Al4PAsSb2 [P3m1] by PET-OMat-S (machine-learned potential) → modulus of rigidity (Hill average) 31.39 GPa, VRH Young's modulus 79.84 GPa, elastic tensor component C11 101.2 GPa, elastic tensor component C12 38.81 GPa, elastic tensor component C13 31.37 GPa, elastic tensor component C33 119.7 GPa
CdCrRh4Ga2 [P4/mmm] by DFT (r2SCAN) → modulus of rigidity (Hill average) 78.19 GPa, VRH Young's modulus 206.9 GPa, largest local spin magnetic moment μ_spin 2.877 Bohr magnetons, νH 0.323, isotropic aggregate VP 5.349 km s⁻¹, vt (polycrystal) 2.736 km s⁻¹
UNiPt4 [F-43m] by MACE-MPA-0 (machine-learned potential) → modulus of rigidity (Hill average) 77.92 GPa, VRH Young's modulus 209.3 GPa, elastic tensor component C11 301.8 GPa, elastic tensor component C12 183.0 GPa, elastic tensor component C44 93.44 GPa, highest zone-center phonon frequency of the computed cell 260.1 cm-1
Cr2Co2SiGe [P-6m2], 1 + 1 superlattice by PET-OMat-S (machine-learned potential) → modulus of rigidity (Hill average) 72.33 GPa, VRH Young's modulus 192.9 GPa, highest zone-center phonon frequency of the computed cell 364.7 cm-1, νH 0.333, isotropic aggregate VP 6.187 km s⁻¹, vt (polycrystal) 3.095 km s⁻¹
NbSeSH [R3m], 2 + 2 superlattice by HSE06+D3(BJ) → modulus of rigidity (Hill average) 50.06 GPa, VRH Young's modulus 121.8 GPa, elastic tensor component C11 253.8 GPa, elastic tensor component C12 70.72 GPa, elastic tensor component C13 13.86 GPa, elastic tensor component C33 73.74 GPa
CuRh5Al9 [R3] by PET-OMat-S (machine-learned potential) → modulus of rigidity (Hill average) 55.28 GPa, VRH Young's modulus 145.6 GPa, highest zone-center phonon frequency of the computed cell 373.5 cm-1, excess enthalpy over a mechanical mixture of P-3m1 Cu2Al3 and P-3m1 Rh2Al3 -36.71 meV atom⁻¹, νH 0.317, isotropic aggregate VP 5.942 km s⁻¹
Co4Pt2Cu3Ni3 [Pmm2], periodic 1/1 multilayer by SevenNet-0 (machine-learned potential) → modulus of rigidity (Hill average) 56.85 GPa, VRH Young's modulus 155.1 GPa, νH 0.364, isotropic aggregate VP 4.832 km s⁻¹, vt (polycrystal) 2.235 km s⁻¹, θD^el 326.7 K
Ba3SrPo4 [Pm-3m] by DFT (r2SCAN) → modulus of rigidity (Hill average) 16.85 GPa, VRH Young's modulus 42.19 GPa, elastic tensor component C11 68.00 GPa, elastic tensor component C12 8.58 GPa, elastic tensor component C44 11.30 GPa
V5Cr3 [P4/mmm] by PET-OMat-S (machine-learned potential) → modulus of rigidity (Hill average) 29.65 GPa, VRH Young's modulus 84.70 GPa, elastic tensor component C11 322.8 GPa, elastic tensor component C12 134.9 GPa, elastic tensor component C13 135.4 GPa, elastic tensor component C33 316.9 GPa
Ti2AuAl [I4/mmm] by MACE-MPA-0 (machine-learned potential) → modulus of rigidity (Hill average) 52.48 GPa, VRH Young's modulus 139.9 GPa, elastic tensor component C11 158.2 GPa, elastic tensor component C12 117.9 GPa, elastic tensor component C13 124.9 GPa, elastic tensor component C33 232.0 GPa
ScHfN [P-6m2] by PET-MAD-S 1.6 (machine-learned potential) → modulus of rigidity (Hill average) 96.80 GPa, VRH Young's modulus 231.2 GPa, elastic tensor component C11 302.4 GPa, elastic tensor component C12 68.23 GPa, elastic tensor component C13 36.22 GPa, elastic tensor component C33 255.7 GPa
CaAuSb [P6_3mc] by PET-OMat-S (machine-learned potential) → modulus of rigidity (Hill average) 24.02 GPa, VRH Young's modulus 61.29 GPa, elastic tensor component C11 114.9 GPa, elastic tensor component C12 64.17 GPa, elastic tensor component C13 26.07 GPa, elastic tensor component C33 37.24 GPa
Ca2MgAu2 [Immm] by PET-OMat-S (machine-learned potential) → modulus of rigidity (Hill average) 21.50 GPa, VRH Young's modulus 56.43 GPa, νH 0.312, isotropic aggregate VP 3.448 km s⁻¹, vt (polycrystal) 1.801 km s⁻¹, θD^el 205.2 K
ZrTeSe4 [C2/m] by PET-OMat-S+D3(BJ) (machine-learned potential) → modulus of rigidity (Hill average) 20.44 GPa, VRH Young's modulus 51.49 GPa, νH 0.260
Tl2PtBr5F [I4mm] by DFT (PBEsol) → modulus of rigidity (Hill average) 8.20 GPa, VRH Young's modulus 21.38 GPa, elastic tensor component C11 29.20 GPa, elastic tensor component C12 11.10 GPa, elastic tensor component C13 14.93 GPa
In2Te5(I) by PET-MAD-S 1.6+D3(BJ) (machine-learned potential) (remark: doubtful) → modulus of rigidity (Hill average) 9.54 GPa, VRH Young's modulus 24.51 GPa, νH 0.285